First-principles data

crystal  symmetry  theory  plasma frequency ωp [eV]  root-mean-square Fermi velocity [×10⁵ m/s]  product of resistivity and mean free path [×10⁻¹⁶ Ω m²]  minimum plasma frequency [eV]  maximum plasma frequency [eV]  product of resistivity and electron mean free path along the most favourable axis [×10⁻¹⁶ Ω m²]
Fe1 Nb6 Ru5  C2/m  r2SCAN  3.02  2.37  14.6  2.41  3.34  12.5
Ag1 O3 Ru1  Pmmm  r2SCAN  2.92  2.90  17.8  2.63  3.41  15.1